Formula & Space group & Method & Result \\
\hline
orthorhombic In2AgSr2 & No. 38 & r²SCAN & Vzz(Ag) 13.9 ×10²¹ V/m²; ηQ(Ag) 0.19 \\
rhombohedral Ti7Sr2O16 & No. 148 & r²SCAN & Vzz(Sr) -5.27 ×10²¹ V/m²; ηQ(Sr) 0.00; unsigned quadrupole coupling constant (QCC) of Sr 38.9 MHz; max. NQR freq. (Sr) 6.48 MHz \\
monoclinic NaPbO5As & No. 15 & r²SCAN & Vzz(As) -1.77 ×10²¹ V/m²; ηQ(As) 0.42; unsigned quadrupole coupling constant (QCC) of As 13.3 MHz; max. NQR freq. (As) 6.83 MHz \\
trigonal NpFr2F6 & No. 164 & r2SCAN+U & Vzz(Fr) -7.47 ×10²¹ V/m²; ηQ(Fr) 0.00; Vzz(F) 2.85 ×10²¹ V/m²; ηQ(F) 0.23 \\
monoclinic YTlGeTe3 & No. 11 & r2SCAN+rVV10 & Vzz(Tl) 7.68 ×10²¹ V/m²; ηQ(Tl) 0.62; Vzz(Y) -1.26 ×10²¹ V/m²; ηQ(Y) 0.40; Vzz(Ge) -4.72 ×10²¹ V/m²; ηQ(Ge) 0.54 \\
triclinic Hg2RbO2 & No. 2 & r²SCAN & Vzz(Rb) -5.46 ×10²¹ V/m²; ηQ(Rb) 0.85; unsigned quadrupole coupling constant (QCC) of Rb 17.6 MHz; max. NQR freq. (Rb) 9.83 MHz \\
Ba5Sr2Mg & Pmc21 & r²SCAN & Vzz(Mg) 0.16 ×10²¹ V/m²; ηQ(Mg) 0.04; unsigned quadrupole coupling constant (QCC) of Mg 0.748 MHz; max. NQR freq. (Mg) 0.224 MHz \\
orthorhombic CaBaSi & No. 62 & r²SCAN & Vzz(Ba) 7.79 ×10²¹ V/m²; ηQ(Ba) 0.39; unsigned quadrupole coupling constant (QCC) of Ba 44.5 MHz; max. NQR freq. (Ba) 22.8 MHz; Vzz(Ca) -0.32 ×10²¹ V/m²; ηQ(Ca) 0.30 \\
orthorhombic Zn2Pt5Ni & No. 55 & r²SCAN & Vzz(Ni) 2.92 ×10²¹ V/m²; ηQ(Ni) 0.48; unsigned quadrupole coupling constant (QCC) of Ni 11.4 MHz; max. NQR freq. (Ni) 5.94 MHz; Vzz(Zn) -1.06 ×10²¹ V/m²; ηQ(Zn) 0.61 \\
orthorhombic Nb2Ag2BaO7 & No. 44 & r²SCAN & Vzz(Nb) 3.21 ×10²¹ V/m²; ηQ(Nb) 0.61; unsigned quadrupole coupling constant (QCC) of Nb 24.8 MHz; max. NQR freq. (Nb) 4.01 MHz \\
orthorhombic VO (vanadium(II) oxide) & No. 59 & r2SCAN+U & Vzz(V) 0.44 ×10²¹ V/m²; ηQ(V) 0.72; unsigned quadrupole coupling constant (QCC) of V 0.557 MHz; max. NQR freq. (V) 0.113 MHz; Vzz(O) -0.42 ×10²¹ V/m²; ηQ(O) 0.74 \\
orthorhombic AuSr2Ge2Si & No. 69 & r²SCAN & Vzz(Ge) 5.28 ×10²¹ V/m²; unsigned quadrupole coupling constant (QCC) of Ge 25.0 MHz; max. NQR freq. (Ge) 4.05 MHz; Vzz(Si) 2.15 ×10²¹ V/m²; ηQ(Si) 0.39 \\